Computed values

Crystal, Space group, System, Theory, Remark, Result
YMn₈Fe₄, No. 8, -, DFT (r2SCAN), -, avg. on-site spring constant k of Y 107 N/m; avg. on-site spring constant k of Mn 116 N/m; avg. on-site spring constant k of Fe 149 N/m
C₆H₁₆Br₆N₄O₄Re, No. 2, -, r2SCAN+rVV10, -, bulk elastic modulus 17 GPa
Y₃MoO₇, No. 20, -, r2SCAN+U, -, mean atomic volume 13.1 Å³/atom
TiO₂ glass, -, "native Ti interstitial, mean over sites", hybrid DFT (HSE06), this method failed its lab check; a learned potential made the glass, (+3/+4) charge transition level above the VBM 3.07 eV; (+3/+4) charge transition level below the CBM 1.17 eV
Y6GeTe5, C2/m, -, r2SCAN+rVV10, -, mean atomic volume 28.5 Å³/atom
Ga₃AlP₂Sb₂, No. 156, +1% uniaxial strain along [11-20], DFT (PBEsol), -, softest optical mode frequency at q = 0 (negative if unstable) 39.18 cm^-1
SrIn₂S₄, No. 70, "In on the S site, site 32h at 0.02 -0.0 0.66", r2SCAN+rVV10 with HSE06 band edges, further charges may be stable, (+1/+2) charge transition level below the CBM 1.97 eV; (0/+1) charge transition level above the VBM 2.35 eV; (0/+1) charge transition level below the CBM 0.87 eV; (-1/0) charge transition level above the VBM 2.45 eV; (-1/0) charge transition level below the CBM 0.77 eV
C₂₂H₂₆O₄, No. 2, -, r2SCAN+rVV10, -, energy offset between the first and second valence bands 0.04 eV
HfNbCSb, P63mc, -, DFT (PBEsol), -, bulk elastic modulus 170 GPa
GeS₂, No. 122, -, DFT (r2SCAN), signs depend on the cell's orientation, r41^ion -1.10 pm/V; r63^ion -0.74 pm/V
Na2Cr2AsSe6, C2/m, -, r2SCAN shifted to the HSE06 gap, -, calculated absorption onset relative to the band gap 0.53 eV; direct absorption onset at α = 10 μm⁻¹ 2.28 eV; absorption coefficient at 589 nm from direct transitions 9.7 per μm; ideal PCE at 0.5 μm absorber thickness (direct transitions only) 9.9 %
Ba₂HI₂Cl, No. 115, -, r2SCAN+rVV10, -, formation energy relative to the convex hull 59 meV per atom; cohesive energy per atom 3.82 eV per atom; ρ 4.79 g/cm^3; spin-orbit-corrected formation energy per atom -1.975 eV per atom